First-principles data

Task: estimate the hybrid DFT (HSE06) result for a vacancy on the In sublattice (V_In) in orthorhombic In₂SnO₅ in #63 (remark: further charges may be stable).
Answer: transition level ε(-2/-3) measured from the VBM 2.54 eV and transition level ε(-2/-3) measured down from the CBM 0.38 eV

Q: What does r2SCAN+rVV10 with HSE06 band edges give for monolayer W₀.₂₅Mo₀.₇₅Te₂ stacked on monolayer MoTeSe?
A: The Ec(top layer) - Ec(bottom layer) is 0.429 eV.

Task: estimate the EAM (force field) result for monoclinic Pd₈AgAu in #10.
Answer: mean atomic volume 15.1 Å3/atom

Q: What does DFT (r2SCAN) give for orthorhombic Sc₂PtCuAl₄ in #38?
A: The mean atomic volume is 16.8 Å3/atom.

Q: What does DFT (r2SCAN) give for monoclinic La₃Ag₃Ga in #12?
A: The unscreened plasma frequency is 2.25 eV, the root-mean-square Fermi velocity is 2.46 ×10⁵ m/s, the bulk resistivity × electron mean free path is 26.1 ×10⁻¹⁶ Ω m², the min. plasma freq. is 1.80 eV, the largest principal value of ωp is 2.81 eV and the ρ × λ (best axis) is 17.8 ×10⁻¹⁶ Ω m².

Q: What does AM05 give for tetragonal Sn₂GeC in #115?
A: The calculated bandgap is 0.00 eV.

Q: What does r2SCAN+rVV10 give for TaNiTe2 in Pmna?
A: The N(EF) with SOC is 0.43 per eV per atom.

Q: What does DFT (r2SCAN) give for orthorhombic Rb₂ZrSiO₅ in #62?
A: The E_f is -2.94 eV/atom.

Q: What does DFT (r2SCAN) give for LiLa2TcO6 in P21/c?
A: The mean atomic volume is 12.4 Å3/atom.

Q: What does SG4 give for tetragonal CaIrGa₃ in #107 (in the unit cell of CaIrSn₃) (remark: doubtful: a control may not isolate what it is meant to, or may not be quite as described)?
A: The average DOS within approximately ±0.2 eV of the Fermi level is 0.642 states/eV per atom.

Q: What does r2SCAN+rVV10 give for rhombohedral BSeF in #160 (at a temperature of 300 K)?
A: The CV/V is 1.94 MJ/(m³ K).

Q: What does DFT (r2SCAN) give for orthorhombic BaWO₄ in #63?
A: The band gap pressure coefficient is 19.9 meV/GPa, the calculated dE_g/d ln V is -1.73 eV, the calculated volume deformation potential of the minimum direct band gap is -2.58 eV and the hydrostatic bulk modulus is 87.1 GPa.
Experiment gives BaWO4 (I41/a) a bulk modulus of 57 GPa. Experiment gives BaWO4 (scheelite, I41/a) a pressure slope of the gap of 8.9 meV/GPa (direct gap).

Task: estimate the DFT (r2SCAN) result for Ni2Pt3Ag in P4/mmm.
Answer: d ln M/d ln V 0.85 and hydrostatic bulk modulus 202 GPa

Task: estimate the r2SCAN+rVV10 result for trigonal Ca₂TeCl₂ in #164.
Answer: net magnetization 0.00 Bohr magnetons per atom

Task: estimate the r2SCAN+rVV10 result for triclinic C₂₄H₃₆N₁₀Ni in #2.
Answer: per-atom electron population of the occupied H(1s) states 0.7 and occupied H 1s band centre relative to the VBM -6.67 eV

Q: What does DFT (r2SCAN) give for amorphous Si-Al-Hf-O (cation ratio Si:Al:Hf = 40:33:27) (remark: a learned potential made the glass)?
A: The static dielectric constant ε0 is 7.720.